* BiRuF$_{6}$ (R-3): r2SCAN elastic constant (C15) -6.2 GPa
* Ta$_{3}$NbN$_{6}$ (P6$_{3}$/mcm): r2SCAN+rVV10 least plasma energy over polarisations 1.58 eV, ratio of the second-greatest to the greatest of the three principal plasma energies 0.70, share of sunlight that a flat surface absorbs 66 %, transmittance of daylight through a film 10 nm thick 57 %, plasmonic quality −ε1/ε2 at 633 nm 0.00, reflectance at 633 nm 34 %
* Zn$_{2}$SnSiP$_{4}$ (I-4): HSE06+D3 net moment 0.00 μB/atom
* Zr$_{2}$Ti$_{2}$GaC$_{3}$ (P6$_{3}$/mmc): r2SCAN interband ε2 (0.5 eV) 33, interband ε2 (0.75 eV) 31, interband ε2 (1 eV) 28, interband ε2 (1.25 eV) 25, interband ε2 (1.5 eV) 23, interband ε2 (2 eV) 17